Formula, Space group, Functional, Remark, Result
ScCo6Ge6, P6/mmm, PET-OMat-S (machine-learned potential), -, cell volume V 172.0 Å³; number of formula units Z 1
Al₂Se₃S₂, "Cm, no. 8", GGA-PBEsol, -, cell volume V (14 atoms) 310.7 Å³
FrCsAg₂Te₂, "P3̄m1, no. 164", HSE06, -, cell volume V (Z = 1) 233.3 Å³
La₂Pt₄Cu₃, "Cmce, no. 64", r²SCAN, -, cell volume V (Z = 4) 647.6 Å³; volume per atom 17.99 Å³
Ca2Al2Se5, P-3m1, HSE06+D3, -, cell volume V (Z = 1) 234.2 Å³; volume per atom 26.02 Å³
Co₃PtN, "Pm3̄m, no. 221", BEEF-vdW, -, cell volume V 55.75 Å³; number of atoms in the cell 5
YPd₂Al, "P6₃/mmc, no. 194", optB86b-vdW, -, cell volume V 148.5 Å³; number of atoms in the cell 8
Kr, "Fm3̄m, no. 225", LDA, -, cell volume V 150.9 Å³; number of atoms in the cell 4
LiBGeO4, I-4, GGA-PBE, -, cell volume V (14 atoms) 144.8 Å³; volume per atom 10.34 Å³
LuS₂, "C2/m, no. 12", r2SCAN+D3(BJ), -, cell volume V 255.2 Å³; number of atoms in the cell 12
AuCu₂GaTe₄, "Amm2, no. 38", HISS, -, cell volume V 433.3 Å³; number of formula units Z 2; volume per atom 27.08 Å³
Cs₃KAu₄, "Pm3̄m, no. 221", HSE06, -, cell volume V 395.1 Å³; number of formula units Z 1
Tl₃NaS₂, "P4̄m2, no. 115", PET-OMat-S (machine-learned potential), -, cell volume V (Z = 1) 187.7 Å³
La₂PtGe₃, "Pmm2, no. 25", HSE06, -, cell volume V 138.9 Å³; number of atoms in the cell 6
TaP, "I4₁md, no. 109", rev-vdW-DF2, -, cell volume V (Z = 4) 126.4 Å³; volume per atom 15.80 Å³
Ba₂CuZnGe₂, "P6̄m2, no. 187", r²SCAN, -, cell volume V (6 atoms) 161.3 Å³; volume per atom 26.88 Å³
Ge2SeS, Pmc21, rev-vdW-DF2, -, cell volume V 177.5 Å³; number of atoms in the cell 8; volume per atom 22.19 Å³
ordered Ba₀.₅Sr₀.₅HfO₃, "P4/mmm, no. 123", GGA-PBEsol, -, cell volume V 141.1 Å³; number of atoms in the cell 10
Ba₃ZrHf₂O₉, "P4/mmm, no. 123", GGA-PBEsol, -, cell volume V (Z = 1) 215.7 Å³
L21 NbRu₂Al, -, GGA-PBEsol, -, cell volume V 229.8 Å³; number of atoms in the cell 16
TiSi, "Cmmm, no. 65", GGA-PBE, -, cell volume V 58.49 Å³; number of atoms in the cell 4; volume per atom 14.62 Å³
Nb5Al, C2/m, r²SCAN, -, cell volume V 212.3 Å³; number of atoms in the cell 12
In₃PBi₂, "P4/mmm, no. 123", MACE-MPA-0 (machine-learned potential), doubtful: it relaxed to a cell whose proportions differ from the given one's by over 8%, cell volume V (6 atoms) 162.2 Å³
CoPS, "P2₁/c, no. 14", r²SCAN, -, cell volume V 161.4 Å³; number of atoms in the cell 12
MnCrSiO₄, "Pnma, no. 62", r2SCAN+U, -, cell volume V (28 atoms) 318.4 Å³
Pd4BiP, Cm, HSE06, -, cell volume V 405.9 Å³; number of atoms in the cell 24
WReS₃Se, "P3m1, no. 156", PBE+D3(BJ), -, cell volume V (6 atoms) 106.1 Å³
Ga₂TeSe, "R3m, no. 160", r2SCAN+D3(BJ), -, cell volume V (hexagonal axes) 328.4 Å³; number of formula units Z 3
LiCuSb, "P6₃mc, no. 186", GGA-PBEsol, -, cell volume V (Z = 2) 104.3 Å³
PrSeCl, P4/nmm, r²SCAN, -, cell volume V 146.7 Å³; number of atoms in the cell 6; volume per atom 24.44 Å³
CsCuCdSe₂, "Cmme, no. 67", GGA-PBEsol, -, cell volume V 569.7 Å³; number of formula units Z 4
Li₂CaAg₂As₂, "R3̄m, no. 166", GGA-PBEsol, -, cell volume V (hexagonal axes) 381.2 Å³; number of atoms in the cell 21